DFT results

With r2SCAN+rVV10, we obtain for Cd₂Ba₃Sb₄ [C2/m, #12] a plasma frequency ω_p of 1.13 eV, an RMS Fermi velocity of 3.92 ×10⁵ m/s, a λ × ρ_0 of 162 ×10⁻¹⁶ Ω m², a minimum plasma frequency of 0.31 eV, a Drude plasma energy (maximum over directions) of 1.44 eV and a resistivity–mean free path product along the best axis of 103 ×10⁻¹⁶ Ω m².
With DFT (r2SCAN), we obtain for Pd8Si2Bi [C2/m] an avg. Bader charge (Pd) of -0.30 e, an avg. Bader charge (Si) of 0.93 e and an avg. Bader charge (Bi) of 0.53 e.
Calculations on SnIr₂P [P2₁/c, #14] with DFT (r2SCAN) yield an average volume per atom of 17 Å³ per atom.
With DFT (r2SCAN), we obtain for TaNb2In [Cmmm] an ε_1 at 633 nm of 0.96 and a dielectric loss factor ε″ at 633 nm wavelength of 22.
Calculations on La on Hf's site next to Y on Zr's site in HfZrO4 [Pc] (an ordered alloy) with hybrid DFT (HSE06) yield a pair binding energy for Fermi energy at mid-gap (> 0 is attractive) of -0.09 eV, a pair binding energy for Fermi energy at the conduction band edge (> 0 is attractive) of -0.09 eV and a pair binding energy for neutral defects (> 0 is attractive) of 0.73 eV.
Calculations on ordered Rb₁.₅K₀.₅S [P4̄m2, #115] with DFT (PBEsol) yield a Debye temperature (elastic) of 174.2 K.
Calculations on the LaNi₂(110) (Fd3̄m)/Cu₂ZnGeS₄(110) (I4̄2m) interface, fit 2 with r2SCAN+rVV10 with HSE06 band edges (remark: this method failed a lab check: a barrier's change between two metals on one substrate) yield a Schottky barrier Φ_n of 0.482 eV and a Schottky barrier Φ_p of 1.18 eV.
Calculations on a (111̄) slab of rubidium fluorosulfite (RbSO₂F) [P2₁/m, #11] (top layer O, then SF) with DFT (r2SCAN) yield an outward displacement of the outermost O atoms relative to the slab centre of -0.05 Å.
With PBEsol+DMFT at 600 K with a fixed double counting, paramagnetic, we obtain for L12 Pd₃Ni a DMFT bandgap E_g in the PM phase of 0.0 eV, a maximum DMFT instantaneous local moment √⟨m_z²⟩ of 1.07 μ_B and a largest persistent on-site moment along one axis in the paramagnetic DMFT solution of 0.73 μ_B.
Calculations on Sc2Se3 [Immm] (at 300 K) with DFT (r2SCAN) yield a median mean free path of heat carriers of 37 nm, a median v_g (heat carriers) of 2.5 km/s and a median relaxation time τ of the heat carriers of 15 ps.
Calculations on the AgPd₄(001) surface [Immm, #71] (6.9 Å thin film) with HISS yield a N(E) within ~0.2 eV of E_F of 0.653 states/eV per atom.
With DFT (r2SCAN), we obtain for Na₃Ge₅TaO₁₄ [P321, #150] a ρ of 4.68 g/cc, a decomposition energy ΔE_d (compound minus competing phases) of 48 meV/atom and a cohesive energy (E_coh) of 5.12 eV atom⁻¹.